With r²SCAN+DMFT at 600 K with a fixed double counting, paramagnetic, we obtain for Mo12Mn12C5 (space group F-43m) (double counting: fixed, bands: r2scan, kelvin: 600) a DMFT gap in the paramagnetic phase of 0.0 eV, a largest long-lived local moment along one axis in paramagnetic DMFT of 1.26 Bohr magnetons and a largest equal-time local moment along one axis in DMFT of 2.42 Bohr magnetons.
With r²SCAN with HSE06 band edges, we obtain for interstitial O in monoclinic LaTaO4 (space group P21/c) (in the growth that favours it most) (remark: further charges may be stable) an energy of formation for net charge -2 with the electron chemical potential at the VBM of 7.17 eV.